Computed values

r2SCAN+U predicts that CuIrTeO₆ in #15 has a sizes of spin moments (with spin-orbit coupling, Cu) of 0.69 μB, a sizes of spin moments (with spin-orbit coupling, Ir) of 0.37 μB and a net spin moment (with spin-orbit coupling) of 1.74 μB per formula unit. HSE06 gives a nitrogen-for-sulfur substitution (N_S) in BaLaAuSeS₂ in #63 a transition level above valence band (+1/-1) of 0.85 eV and a transition level below conduction band (+1/-1) of 1.58 eV. PBEsol gives Pd3AuBi6Sb2 in R-3 a lowest optical phonon at the zone centre (negative if imaginary) of 28.13 cm⁻¹. r²SCAN predicts that DyRh2Si2 in I4/mmm has a states at the Fermi level of 0.43 per eV per atom. r2SCAN+U+rVV10 predicts that FeHBr₄ in #9 has a field gradient Vzz (Fe) of -7.28 ×10²¹ V/m², a field gradient's asymmetry (Fe) of 0.81, a field gradient Vzz (H) of 0.56 ×10²¹ V/m², a field gradient's asymmetry (H) of 0.07, a quadrupole coupling size (H) of 0.039 MHz and a highest NQR line (H) of 0.030 MHz. PBEsol predicts that MgTaNi₂ in #123 has an energy of formation of -0.19 eV/atom. r2SCAN with HSE06 band edges gives a phosphorus-for-silicon substitution (P_Si) in Zn₂SnSiAs₄ in #82 a zero phonon line (hole capture at charge 0) of 1.12 eV, a relaxation energy (hole capture at charge 0) of 0.17 eV, a mean phonon energy (hole capture at charge 0) of 23 meV, a lower bound on the Huang Rhys factor (hole capture at charge 0) of 7.5, a classical barrier to nonradiative capture (hole capture at charge 0) of 1.29 eV and an emission peak if radiative (hole capture at charge 0) of 0.94 eV. r²SCAN gives Sr₂ZnCoO₂Se₂ in #156 an electron mass (in the ab plane) of 3.9 m_e. the study of adsorption in HSE06+D4 (starting from r2SCAN's structures) gives the (130) surface of Zr3SiO in Cmcm an adsorption energy of H by HSE06+D4 of -1.50 eV. r²SCAN predicts that Ca₂Ag₃Zn₂ in #12 has a states at the Fermi level of 0.40 per eV per atom. EAM (force field) predicts that TiNiCuAl in #216 (biaxially strained by +1% in the (001) plane, cell otherwise fixed) has a lowest optical phonon at the zone centre (negative if imaginary) of 154.7 cm⁻¹. r2SCAN+rVV10 with HSE06 band edges gives a rhombohedral Sb(01-15)/orthorhombic SrCaSi(001) Schottky contact (remark: this method failed a lab check: a barrier's change between two metals on one substrate) an electron barrier of 0.456 eV and a hole barrier of 0.385 eV. r²SCAN predicts that MgCu2-type SrAl₂ in #227 has an interband ε2 (0.5 eV) of 82, an interband ε2 (0.75 eV) of 39, an interband ε2 (1 eV) of 28, an interband ε2 (1.25 eV) of 16, an interband ε2 (1.5 eV) of 27 and an interband ε2 (2 eV) of 15. r²SCAN predicts that Na₅Nd₄Si₄O₁₆F in #82 (calculated at 300 K) has a median speed (heat carriers) of 2.4 km/s. r2SCAN with HSE06 band edges predicts that a germanium interstitial (Geᵢ) in β-Ge₃N₄ (remark: further charges may be stable) has an emission width at 300 K (hole capture at charge +1) of 0.50 eV. r²SCAN predicts that Ca₂Ga₂Si in #12 has a shear modulus of 40.5 GPa, a Young's modulus of 96.7 GPa, a Poisson ratio of 0.19, a density of 3.54 g/cm³, a hydrostatic bulk modulus of 51.5 GPa and a universal anisotropy index of 0.47. HISS predicts that Si₃C in #156 (external pressure of 20 GPa) (remark: doubtful: the cell's symmetry or starting geometry may have kept it from a lower structure) has a density of states within about 0.2 eV of the Fermi level of 0.252 states/eV per atom and a mean Fermi velocity of 10.19 10⁵ m/s. r2SCAN+rVV10 gives InSb₂Se₄Br in #12 a nearest neighbours (Sb–Se) of 2.62 Å, a nearest neighbours (In–Se) of 2.66 Å and a nearest neighbours (In–Br) of 2.85 Å. r²SCAN gives BaCaAl₂ in #63 a nearest neighbours (Al–Al) of 2.59 Å, a nearest neighbours (Ca–Al) of 3.24 Å and a nearest neighbours (Ba–Al) of 3.63 Å. r2SCAN+rVV10 gives Tl₃InSe₂ in #12 a computed band gap with spin-orbit coupling of 0.00 eV. r2SCAN+U predicts that SrCaCuO₃ in #44 has an energy above hull of 21 meV/atom and a density of 4.91 g/cm³. HSE06 predicts that YInGa2Cl6 in R3 has a computed least direct gap of 3.89 eV and a computed band gap with spin-orbit coupling of 3.73 eV. r2SCAN+U predicts that LaNi₂O₄ in #15 has an effective density of valence states at 300 K of 1.8e+20 per cm³, a distance to the next valence band of its spin of 0.08 eV and a distance to the valence top of the other spin of 0.62 eV. r2SCAN+DMFT at 600 K with no U on the anions and a fixed double counting predicts that Mn₂ZnN in #63 (double counting: fixed, bands: r2scan, kelvin: 600) has a magnetic ions' share of the states at the poorer edge of the gap by DMFT, taken as 0 if there is no gap or a wide band sets it of 0.00 %.